formula & space group & functional & remark & result \\
\hline
monoclinic Al₂Br₆LaP & P2/c & r²SCAN+rVV10 & - & total spin moment 0.00 μB/formula unit \\
orthorhombic H₂KO₄P & Fdd2 & r2SCAN & - & total magnetization 0.00 μB per formula unit \\
monoclinic MoNbSe₈Ti₂ & Cm & r2SCAN & another spin order may be lower & total spin moment per formula unit 1.08 μB \\
trigonal AgMn₃O₈Y & P3m1 & PBE+U & another spin order may be lower & net magnetic moment 9.00 μB per formula unit \\
monoclinic C₆CrTa₃V₂ & C2/m & PBE & another spin order may be lower & net magnetic moment 1.46 μB per formula unit \\
monoclinic N₄Ti₂Y₃ & C2/m & r2SCAN & - & total magnetization 0.00 μB per formula unit \\
LiCuFe2S4 & I-4 & r2SCAN & - & total spin moment 0.00 μB per formula unit \\
BaLa3 & R-3m & r2SCAN & - & magnetic moment 0.00 μB/formula unit \\
tetragonal Ag₂Hf₂Pd & I4/mmm & r2SCAN & the magnetic order is undecided & magnetic moment 0.98 μB per formula unit \\
hexagonal BaHgO₂ & P6₃22 & r²SCANh & - & total spin moment 0.00 μB/formula unit \\
BaDy2NiO5 & Immm & r²SCAN+U & 4f moments left out & total magnetic moment 0.00 μB per formula unit \\
rhombohedral Br₁₁In₃Mg₂ & R3̄m & r2SCAN & - & net moment 0.00 μB/formula unit \\
tetragonal Br₅Cs₂Ni & I4mm & r2SCAN & - & magnetic moment 1.00 μB/formula unit \\
CsCl-type IrY & - & r2SCAN & the magnetic order is undecided & M_tot per f.u. 0.00 μ_B \\
spinel Co₃O₄ & - & BEEF-vdW & in its own antiferromagnetic order & total magnetic moment 0.00 μB/formula unit \\
trigonal MgN₄Sn₅ & P3̄m1 & r²SCAN+rVV10 & - & total spin moment per formula unit 0.00 μB \\
Li2FeTe2 & P-4m2 & HSE03 & not the ground state & total magnetic moment 4.0 μB/formula unit \\
orthorhombic F₂OS & Pmn2₁ & HSE06+D3 & - & magnetic moment 0.00 μB per formula unit \\
monoclinic IrO₅Ti₂ & C2/m & vdW-DF2 & another spin order may be lower & total magnetization 1.00 μB per formula unit \\
monoclinic MnO₄Sb & P2₁/c & r2SCAN & the magnetic order is undecided & total magnetic moment 4.00 μB/formula unit \\
rhombohedral CoFe₂O₆Tc & R3 & r²SCAN+U & - & magnetic moment 4.0 μB/formula unit \\
Cu2Hf2O5 & C2/m & r2SCAN & - & total magnetic moment 0.00 μB/formula unit \\
tetragonal MnTe₂Zn & P4̄m2 & WC & - & total magnetization 0.00 μB per formula unit \\
tetragonal V₃W₅ & P4/mmm & r2SCAN & - & total magnetic moment 0.00 μB per formula unit \\
rhombohedral PuRbSSe & R3m & r²SCAN+rVV10 & - & total spin moment 5.0 μB per formula unit \\
tetragonal BGeNi₅ & P4/mmm & r2SCAN & - & magnetic moment 0.51 μB per formula unit \\
MgV2O5 & Cmcm & r²SCAN+rVV10 & other calculations of this phase find no net moment & magnetic moment 2.0 μB/formula unit \\
monoclinic Mn₂O₈V₃ & C2/m & r²SCAN+U & - & net moment 0.00 μB/formula unit \\
monoclinic AgCrSTe & Cm & LDA & another spin order may be lower & magnetic moment per formula unit 2.99 μB \\
rhombohedral Mg₁₆NO₄₈Sn₁₅ & R3 & r²SCANh & the magnetic order is undecided & total magnetic moment per formula unit 1.00 μB \\
CoBiO3 & Pm-3m & AM05 & another spin order may be lower & net moment 1.52 μB/formula unit \\
beta-TiBr3 & P63/mcm & rVV10 & doubtful: the k-mesh, or the interpolation on it, may be too coarse & net moment per formula unit 0.16 μB \\